First-principles data

Calculations on Ba3LaInS6 (space group R-3c, No. 167) (at 300 K) with r²SCAN+rVV10 yield a wavenumber below which modes carry 50% of the heat in a polycrystal with 100 nm grains of 47 cm^-1 and a wavenumber below which modes carry 90% of the heat in a polycrystal with 100 nm grains of 144 cm^-1. Calculations on Ca2AlSbO6 (space group P21/c, No. 14) (at 600 K) with r2SCAN meta-GGA yield a wavenumber below which modes carry 50% of the heat in a polycrystal with 100 nm grains of 99 cm^-1 and a wavenumber below which modes carry 90% of the heat in a polycrystal with 100 nm grains of 448 cm^-1. With r²SCAN+U, we obtain for V2SiO4 (space group Fd-3m) (at 300 K) a wavenumber below which modes carry 50% of the heat in a polycrystal with 100 nm grains of 157 cm^-1 and a wavenumber below which modes carry 90% of the heat in a polycrystal with 100 nm grains of 282 cm^-1. With r²SCAN+U, we obtain for SrNiPuO6 (space group C2/c, No. 15) (at 600 K) a wavenumber below which modes carry 50% of the heat in a polycrystal with 100 nm grains of 61 cm^-1 and a wavenumber below which modes carry 90% of the heat in a polycrystal with 100 nm grains of 257 cm^-1. Calculations on zircon-type NbBO4 (at 600 K) with r2SCAN meta-GGA yield a wavenumber below which modes carry 50% of the heat in a polycrystal with 100 nm grains of 149 cm^-1 and a wavenumber below which modes carry 90% of the heat in a polycrystal with 100 nm grains of 382 cm^-1. Calculations on Zn2In2S5 (space group P63mc, No. 186) (at 300 K) with r²SCAN+rVV10 yield a wavenumber below which modes carry 50% of the heat in a polycrystal with 100 nm grains of 65 cm^-1 and a wavenumber below which modes carry 90% of the heat in a polycrystal with 100 nm grains of 116 cm^-1. With r2SCAN meta-GGA, we obtain for gamma-manganese tetraphosphide (at 600 K) a wavenumber below which modes carry 50% of the heat in a polycrystal with 100 nm grains of 149 cm^-1 and a wavenumber below which modes carry 90% of the heat in a polycrystal with 100 nm grains of 265 cm^-1. With r2SCAN meta-GGA, we obtain for K6CuSi2O8 (space group P-1) (at 300 K) a wavenumber below which modes carry 50% of the heat in a polycrystal with 100 nm grains of 56 cm^-1 and a wavenumber below which modes carry 90% of the heat in a polycrystal with 100 nm grains of 237 cm^-1.